formula, symmetry, functional, result
triclinic Bi12Ta3MoO28 (bismuth tantalum molybdenum oxide), P1, r2SCAN, unit cell volume (44 atoms) 658.7 Å³
CoB, Pnma, PBEsol, unit cell volume (Z = 4) 60.54 Å³
orthorhombic intermetallic ScHfIr2, Cmmm, PBEsol, unit cell volume (8 atoms) 133.5 Å³; volume per atom 16.69 Å³
hexagonal intermetallic CaLaGa, P6_3/mmc, r²SCAN+rVV10, unit cell volume 170.3 Å³; number of formula units Z 2
tetragonal intermetallic MnPtCu2, I4/mmm, PBEsol, unit cell volume 102.4 Å³; number of formula units Z 2; volume per atom 12.80 Å³
tetragonal Ag3CuCl4 (silver copper chloride), I-42m, HSE06, unit cell volume 409.4 Å³; number of formula units Z 2
tetragonal Y3Si2F, P-4m2, PET-MAD-S 1.6 (machine-learned potential), unit cell volume (6 atoms) 141.9 Å³; volume per atom 23.65 Å³
rhombohedral AlGa4P3As2, R3m, r2SCAN, unit cell volume (hexagonal axes) 638.4 Å³; number of formula units Z 3
Au2Ga2SeTe3, Fmm2, PBE, unit cell volume (32 atoms) 1390 Å³
orthorhombic HCoS2, Cmcm, PET-OMat-S (machine-learned potential), unit cell volume (16 atoms) 224.1 Å³
monoclinic WBaO3F2, Pm, r2SCAN, unit cell volume (14 atoms) 233.7 Å³
Pd2CuBi, P4/mmm, r2SCAN, unit cell volume 68.12 Å³; number of formula units Z 1